Calculated properties

Interstitial Cu in ScAl3N4 in Cm was studied in the study of a defect (r2SCAN, against HSE06's band edges, with one trapped carrier's self-interaction removed), where its defect formation enthalpy at mid-gap E<sub>F</sub> under the growth conditions most favourable to the defect equals 3.17 eV and its Cu_i formation energy (E<sub>F</sub> at midgap, elemental Cu reference) equals 3.17 eV.
Within r2SCAN+rVV10, the (001) surface of K3NbS4 in Pnma (ending in S over 2 K, from the bulk band edges) is found to have a surface IP of 4.18 eV.
Within r²SCAN, Y<sub>2</sub>Ir<sub>12</sub>P<sub>7</sub> in P-3 is found to have an incompressibility of 238 GPa.
Within r2SCAN+rVV10, K2EuI4 in Pbam is found to have a magnitude of the Eu quadrupole coupling constant of 113 MHz and a highest pure quadrupole resonance frequency of europium of 31.3 MHz.
Hg<sub>2</sub>CdO<sub>2</sub>(SO<sub>4</sub>) in P-1 was studied in r2SCAN shifted to the HSE06 gap, where its refractive index n (λ → ∞) equals 1.89, its ε<sub>inf</sub> equals 3.57, its real refractive index (589 nm) equals 1.93, its birefringence Δn at long wavelengths equals 0.195, its birefringence value (Δn) at λ = 589 nm equals 0.214 and its Abbe number V<sub>d</sub> equals 33.
KBa<sub>2</sub>O<sub>6</sub>At in R-3 was studied in PET-MAD-S 1.6 (machine-learned potential) (remark: without LO-TO splitting), where its highest optical phonon frequency at Γ equals 649 cm⁻¹.
Li on Mg's site next to Ti on Mg's site in MgO in Fm-3m was studied in r²SCAN, where its pairing energy for Li<sub>Mg</sub><sup>-</sup> + Ti<sub>Mg</sub><sup>2+</sup> -> (Li<sub>Mg</sub>–Ti<sub>Mg</sub>)<sup>+</sup> (positive if bound) equals 1.02 eV, its pairing energy for Li<sub>Mg</sub><sup>-</sup> + Ti<sub>Mg</sub><sup>+</sup> -> (Li<sub>Mg</sub>–Ti<sub>Mg</sub>)<sup>0</sup> (positive if bound) equals 0.55 eV and its pairing energy for Li<sub>Mg</sub><sup>-</sup> + Ti<sub>Mg</sub><sup>0</sup> -> (Li<sub>Mg</sub>–Ti<sub>Mg</sub>)<sup>-</sup> (positive if bound) equals 0.09 eV.
Within r²SCAN, Pd<sub>5</sub>Pt<sub>4</sub>Ag in P4/mmm is found to have a ⟨V<sub>Bader</sub>⟩(Pd) of 14.4 Å3, a ⟨V<sub>Bader</sub>⟩(Pt) of 16.3 Å3 and a ⟨V<sub>Bader</sub>⟩(Ag) of 15.5 Å3.
Within r²SCAN, Na<sub>3</sub>Bi<sub>2</sub>PuS<sub>6</sub> in C2/m is found to have an energy above the convex hull of 0.0 meV per atom, an E<sub>coh</sub> of 3.63 eV per atom, a volumetric mass density of 5.34 g/cm³ and an E<sub>form</sub> (SOC) of -1.165 eV per atom.
Ba<sub>2</sub>ScRhO<sub>6</sub> in Fm-3m was studied in r²SCAN, where its real part of the dielectric constant at a wavelength of 633 nm equals 1.5 and its optical dielectric constant (imaginary part, 633 nm) equals 4.6.
Cd vacancy in CdAlAsSe in R3m (in the growth that favours it most) was studied in r2SCAN+rVV10 with HSE06 band edges (remark: further charges may be stable), where its formation energy in the -1 charge state with the Fermi level at the valence band maximum equals 2.51 eV and its formation energy in the -2 charge state with the Fermi level at the valence band maximum equals 3.74 eV.
Within r²SCAN, Ce<sub>2</sub>YbPdPt<sub>2</sub>Sn<sub>3</sub> in Amm2 is found to have a calculated band gap with SOC of 0.00 eV.
C<sub>3</sub>H<sub>3</sub>LiMnO<sub>6</sub> in P2<sub>1</sub>3 was studied in r2SCAN+U+rVV10 and HSE06, where its maximum thickness-shear electromechanical coupling coefficient k² equals 3.9 %, its largest thin-film piezoelectric coefficient e<sub>31</sub>,f equals 0.16 C/m² and its maximum piezoelectric energy-harvesting figure of merit (FOM) equals 0.59 GPa.
BaSrTh<sub>2</sub>Sc<sub>4</sub>Pt<sub>2</sub>Ge<sub>2</sub>N<sub>2</sub> in Pmma was studied in r²SCAN, where its average volume per atom equals 22.2 Å³/atom.
Within r²SCAN, MgZr<sub>2</sub>Ti in P4/mmm is found to have a Drude plasma frequency of 3.33 eV, a √⟨v_F²⟩ of 3.20 ×10⁵ m/s, a ρ<sub>0λ</sub> product of 16.0 ×10⁻¹⁶ Ω m², a plasma frequency along the direction where it is lowest of 3.00 eV, a largest intraband plasma frequency of 3.48 eV and a ρλ product along the best axis of 14.1 ×10⁻¹⁶ Ω m².
Within PBEsol+SOC, the (0 1 0) surface of UWC<sub>2</sub> in Pnma (8.0 Å film) is found to have a work function φ of 3.47 eV.
Within r²SCAN, Ba<sub>2</sub>Pd<sub>4</sub>ZnGa<sub>3</sub> in P-4m2 is found to have a ⟨V<sub>Bader</sub>⟩(Ba) of 25.0 Å3, a ⟨V<sub>Bader</sub>⟩(Pd) of 23.2 Å3, a ⟨V<sub>Bader</sub>⟩(Zn) of 16.4 Å3 and a ⟨V<sub>Bader</sub>⟩(Ga) of 17.6 Å3.
La<sub>2</sub>H<sub>4</sub>S in R-3m was studied in r²SCAN, where its energy offset between the first and second valence bands equals 1.00 eV.
The (001) surface of MgGeP2 in I-42d was studied in r²SCAN, where its surface formation energy equals 0.96 J m-2.
CaAs2O6 in P63/mcm was studied in r²SCAN, where its square root of the c-axis mean-square displacement (MSD) of Ca at 298 K equals 0.071 Å, its root mean square atomic displacement (Ca, ⊥ c, 298 K) equals 0.081 Å, its square root of the c-axis mean-square displacement (MSD) of As at 298 K equals 0.068 Å, its root mean square atomic displacement (As, ⊥ c, 298 K) equals 0.055 Å, its square root of the c-axis mean-square displacement (MSD) of O at 298 K equals 0.079 Å and its root mean square atomic displacement (O, ⊥ c, 298 K) equals 0.073 Å.
SrVF<sub>5</sub> in C2/c was studied in r2SCAN+U and HSE06, where its highest longitudinal-optic (LO) polar mode frequency equals 685 cm⁻¹.
Within r²SCAN, CuTa3O8 in P21/c (temperature: 300) is found to have a r2SCAN BTE lattice thermal conductivity along c at 300 K of 5.65 W/mK.
Y<sub>2</sub>NiPt in Amm2 was studied in r²SCAN, where its Y 4d PDOS per atom integrated over occupied states equals 2.0, its occupied Y 4d band center relative to the Fermi level equals -2.33 eV, its Ni 3d PDOS per atom integrated over occupied states equals 8.9, its occupied Ni 3d band center relative to the Fermi level equals -1.55 eV, its Pt 5d PDOS per atom integrated over occupied states equals 9.0 and its occupied Pt 5d band center relative to the Fermi level equals -3.73 eV.
Within r2SCAN+rVV10, Cs<sub>2</sub>PbTeSe in P2<sub>1</sub>/m is found to have a conduction-band effective mass of 0.46 m₀.
Experiment gives KTaO3 (Pm-3m) an electronic permittivity of 4.592. cubic potassium metatantalate was studied in PBE, where its ε<sub>inf</sub> equals 5.41.
Within r2SCAN+rVV10 shifted to the HSE06 gap, C<sub>18</sub>H<sub>17</sub>N<sub>3</sub>O<sub>2</sub> in P-1 is found to have a n(589 nm) at 16° from c of 1.73, a refractive index nearly perpendicular to (100) at a wavelength of 589 nm of 1.80 and a refractive index for 589 nm light polarised at an angle of 30° to the b-axis of 2.08.
C<sub>18</sub>H<sub>10</sub>FeN<sub>4</sub> in P-1 was studied in r2SCAN+rVV10, where its calculated smallest valence-to-conduction band separation at the same k-point equals 0.93 eV.
Within MACE-MPA-0 (machine-learned potential), AgCuSe<sub>2</sub> in P2<sub>1</sub>/c is found to have a ΔE<sub>f</sub> of -0.06 eV per atom.
the ZnF<sub>2</sub>(110) (P4<sub>2</sub>/mnm)/CdZnTe<sub>2</sub>(100) (P-4m2) [zincblende (110)] interface, lattice match 2 was studied in r2SCAN+rVV10, where its work of separation equals 0.318 J m-2, its shortest nearest-neighbour distance across the interface equals 2.39 Å and its interfacial dipole equals 0.217 eV.
Within r²SCAN, phosphorus at the oxygen position in zircon-type lutetium vanadate in I4<sub>1</sub>/amd (12.5% P) is found to have a total magnetic moment per cell of 1 μ_B and a highest spin moment of any atom of 0.391 μ_B.
When NbRu3 (phase not stated) is measured, the band gap is 0 eV (a metal, no gap). L12 NbRu<sub>3</sub> was studied in r²SCAN, where its calculated bandgap energy equals 0.00 eV.
Within r²SCAN, Cu<sub>4</sub>WO<sub>5</sub> in P4<sub>2</sub>/mnm is found to have a net spin moment of 0.00 Bohr magnetons per atom.